DFT results

Compound	Space group	System	lab value	Functional	Remark	Result
Ir3ZnAl2	P4/mmm	-	-	r²SCAN	-	bulk modulus B 245 GPa
InTe	R-3m	electrons in the conduction band	-	HSE06 + spin-orbit coupling	-	Seebeck coefficient at 600 K and a carrier concentration of 1e+18 cm⁻³ -523 μV K⁻¹; Seebeck coefficient at 600 K and a carrier concentration of 1e+19 cm⁻³ -326 μV K⁻¹; Seebeck coefficient at 600 K and a carrier concentration of 1e+20 cm⁻³ -146 μV K⁻¹; Seebeck coefficient at 600 K and a carrier concentration of 1e+21 cm⁻³ -41 μV K⁻¹
SrRhBi	P2_1/c	-	-	r2SCAN+rVV10	-	interband ε2 at 3 eV 9.3; interband ε2 at 5 eV 6.6
CdSn3Se4	P4/mmm	-	-	HSE03	without LO-TO splitting	ω_max(Γ) 147 cm-1
AuIn2	Fm-3m	+0.75% uniaxial strain along [110]	unstrained AuIn2 (Fm-3m): density 10.3 g/cm³	r²SCAN	-	crystal density 9.959 g cm⁻³; average nearest-neighbor distance 2.845 Å; d_min(Au–first shell) 2.845 Å; distance from Au to its farthest first-shell neighbor 2.851 Å; average strain perpendicular to the loading direction -0.334 %
AgCdHgBSe4	I-4	uniaxial strain ∥ [100]: +3%	-	evGW0@r2SCAN	-	calculated bandgap energy 0.6 eV
InSb(100) deposited on LaAsTe(101)	-	-	-	r2SCAN+rVV10 with HSE06 band edges	-	barrier height for holes going from InSb to LaAsTe 0.532 eV; barrier height for electrons going from LaAsTe to InSb 0.166 eV
LiAg3I4	I-42m	-	-	r²SCAN	-	lowest zone-center optical phonon frequency (negative if imaginary) 24.51 cm-1; mean electronic dielectric constant ε∞ 4.141; n∞ (orientational average) 2.035; birefringence (ne − no) -0.002